With r²SCAN, we obtain for Ba2Ag4AuGa3 [P-4m2] a volumetric mass density of 7.77 g/cm3.